- Mg8Ni3Mn2O13 (P1, triclinic), temperature: 300: HSE06 (remark: without scattering by spins) largest principal value of the lattice thermal conductivity tensor at 300 K (HSE06, phonon BTE) 12.16 W/m-K, Tr(κL)/3 of the isotope-pure crystal at 300 K from the phonon Boltzmann equation with HSE06 11.83 W/m-K, a-axis lattice thermal conductivity at 300 K (BTE, HSE06) 12.10 W/m-K, lattice thermal conductivity κb at 300 K from HSE06 BTE calculations 11.29 W/m-K, κL along c at 300 K (HSE06, phonon BTE) 11.48 W/m-K
- K2ThTe3 (C2/m, monoclinic), temperature: 300: HSE06 largest principal value of the lattice thermal conductivity tensor at 300 K (HSE06, phonon BTE) 1.12 W/m-K, Tr(κL)/3 of the isotope-pure crystal at 300 K from the phonon Boltzmann equation with HSE06 0.87 W/m-K, 4-phonon scattering normalised by total scattering for heat-transporting modes at 300 K (phonon Boltzmann equation, HSE06 hybrid DFT) 12.2 %, phonon mean free path at which the normalized cumulative κL reaches 0.5 (BTE with HSE06, T = 300 K) 16.5 nm, a-axis lattice thermal conductivity at 300 K (BTE, HSE06) 1.12 W/m-K, lattice thermal conductivity κb at 300 K from HSE06 BTE calculations 0.90 W/m-K
- Mg2BN2Cl (R-3m, rhombohedral), temperature: 300: HSE06 largest principal value of the lattice thermal conductivity tensor at 300 K (HSE06, phonon BTE) 10.38 W/m-K, Tr(κL)/3 of the isotope-pure crystal at 300 K from the phonon Boltzmann equation with HSE06 8.96 W/m-K, 4-phonon scattering normalised by total scattering for heat-transporting modes at 300 K (phonon Boltzmann equation, HSE06 hybrid DFT) 25.8 %, phonon mean free path at which the normalized cumulative κL reaches 0.5 (BTE with HSE06, T = 300 K) 8.2 nm, a-axis lattice thermal conductivity at 300 K (BTE, HSE06) 10.38 W/m-K, lattice thermal conductivity κb at 300 K from HSE06 BTE calculations 10.38 W/m-K
- chalcopyrite AgGaTe2, temperature: 300: HSE06 largest principal value of the lattice thermal conductivity tensor at 300 K (HSE06, phonon BTE) 2.09 W/m-K, Tr(κL)/3 of the isotope-pure crystal at 300 K from the phonon Boltzmann equation with HSE06 2.10 W/m-K, 4-phonon scattering normalised by total scattering for heat-transporting modes at 300 K (phonon Boltzmann equation, HSE06 hybrid DFT) 21.5 %, phonon mean free path at which the normalized cumulative κL reaches 0.5 (BTE with HSE06, T = 300 K) 102.1 nm, a-axis lattice thermal conductivity at 300 K (BTE, HSE06) 2.09 W/m-K, lattice thermal conductivity κb at 300 K from HSE06 BTE calculations 2.09 W/m-K [experiment: thermal conductivity = 1 W/(m K) (chalcopyrite, 300 K)]
- Sc2TiO5 (Cmc2_1, orthorhombic), temperature: 300: HSE06 largest principal value of the lattice thermal conductivity tensor at 300 K (HSE06, phonon BTE) 9.81 W/m-K, Tr(κL)/3 of the isotope-pure crystal at 300 K from the phonon Boltzmann equation with HSE06 9.13 W/m-K, 4-phonon scattering normalised by total scattering for heat-transporting modes at 300 K (phonon Boltzmann equation, HSE06 hybrid DFT) 7.7 %, phonon mean free path at which the normalized cumulative κL reaches 0.5 (BTE with HSE06, T = 300 K) 49.5 nm, a-axis lattice thermal conductivity at 300 K (BTE, HSE06) 9.81 W/m-K, lattice thermal conductivity κb at 300 K from HSE06 BTE calculations 8.00 W/m-K
- chalcopyrite BeSiAs2, temperature: 300: HSE06 largest principal value of the lattice thermal conductivity tensor at 300 K (HSE06, phonon BTE) 140.45 W/m-K, Tr(κL)/3 of the isotope-pure crystal at 300 K from the phonon Boltzmann equation with HSE06 139.75 W/m-K, 4-phonon scattering normalised by total scattering for heat-transporting modes at 300 K (phonon Boltzmann equation, HSE06 hybrid DFT) 14.5 %, phonon mean free path at which the normalized cumulative κL reaches 0.5 (BTE with HSE06, T = 300 K) 437.2 nm, a-axis lattice thermal conductivity at 300 K (BTE, HSE06) 137.28 W/m-K, lattice thermal conductivity κb at 300 K from HSE06 BTE calculations 137.28 W/m-K
- Ca2SnO4 (P-62m, hexagonal), temperature: 300: HSE06 largest principal value of the lattice thermal conductivity tensor at 300 K (HSE06, phonon BTE) 6.34 W/m-K, Tr(κL)/3 of the isotope-pure crystal at 300 K from the phonon Boltzmann equation with HSE06 3.72 W/m-K, 4-phonon scattering normalised by total scattering for heat-transporting modes at 300 K (phonon Boltzmann equation, HSE06 hybrid DFT) 17.1 %, phonon mean free path at which the normalized cumulative κL reaches 0.5 (BTE with HSE06, T = 300 K) 7.8 nm, a-axis lattice thermal conductivity at 300 K (BTE, HSE06) 2.37 W/m-K, lattice thermal conductivity κb at 300 K from HSE06 BTE calculations 2.37 W/m-K
- YSbO4 (P2_1/c, monoclinic), temperature: 300: HSE06 largest principal value of the lattice thermal conductivity tensor at 300 K (HSE06, phonon BTE) 8.09 W/m-K, Tr(κL)/3 of the isotope-pure crystal at 300 K from the phonon Boltzmann equation with HSE06 6.46 W/m-K, 4-phonon scattering normalised by total scattering for heat-transporting modes at 300 K (phonon Boltzmann equation, HSE06 hybrid DFT) 4.0 %, phonon mean free path at which the normalized cumulative κL reaches 0.5 (BTE with HSE06, T = 300 K) 47.3 nm, a-axis lattice thermal conductivity at 300 K (BTE, HSE06) 5.84 W/m-K, lattice thermal conductivity κb at 300 K from HSE06 BTE calculations 5.98 W/m-K
- MgS (F-43m, cubic), temperature: 300: HSE06 largest principal value of the lattice thermal conductivity tensor at 300 K (HSE06, phonon BTE) 42.28 W/m-K, Tr(κL)/3 of the isotope-pure crystal at 300 K from the phonon Boltzmann equation with HSE06 44.84 W/m-K, 4-phonon scattering normalised by total scattering for heat-transporting modes at 300 K (phonon Boltzmann equation, HSE06 hybrid DFT) 11.9 %, phonon mean free path at which the normalized cumulative κL reaches 0.5 (BTE with HSE06, T = 300 K) 65.4 nm, a-axis lattice thermal conductivity at 300 K (BTE, HSE06) 42.28 W/m-K, lattice thermal conductivity κb at 300 K from HSE06 BTE calculations 42.28 W/m-K